Calculations on rhombohedral Ca-Au-Bi compound Ca₂Au₁₀Bi₃ in R3m with r2SCAN+rVV10 yield an energy of formation of -0.33 eV per atom. Calculations on monoclinic C₄H₄O₂N₂ in P2₁/c with r2SCAN+rVV10 yield an energy above hull of 534 meV/atom, a cohesive energy of 4.66 eV/atom and a density of 1.69 g/cm³. Calculations on electron carriers in orthorhombic Mg₇SiN₆ in Ibam with r2SCAN with spin–orbit coupling yield a highest power factor over relaxation time (300 K) of 2.1 ×10¹⁰ W/(m K² s), a highest power factor over relaxation time (600 K) of 5.8 ×10¹⁰ W/(m K² s) and a highest power factor over relaxation time (900 K) of 10 ×10¹⁰ W/(m K² s). Calculations on CdAlGaSe3Te in P1 with DFT (PBEsol) yield a hole mass (harmonic mean over directions) of 0.318 m_e, a shear modulus (Hill average) of 18.92 GPa, a Young's modulus (Hill average) of 47.99 GPa, a highest zone-centre vibration of the computed cell of 356.1 cm⁻¹, an energy of mixing from CdGa2Se3Te and CdAl2Se3Te in the P1 structure of 2.807 meV/atom and a Poisson's ratio (Hill average) of 0.268. Calculations on the (110) surface of Cd7SiAs6 in P213 with r2SCAN+rVV10 yield a surface energy of 0.55 J/m². With r2SCAN+rVV10, we obtain for triclinic C₁₀H₈CoN₈O₂ in P1̄ an energy above hull of 370 meV/atom, a cohesive energy of 4.95 eV/atom and a density of 1.89 g/cm³. With r2SCAN+rVV10, we obtain for monoclinic C₆H₄Br₂O₂S in Cc a hole mass (along b) of 4.3 m_e and a hole mass (along c) of 11 m_e. Calculations on CoBe12 in I4/mmm with r2SCAN meta-GGA yield a bulk modulus of 133 GPa.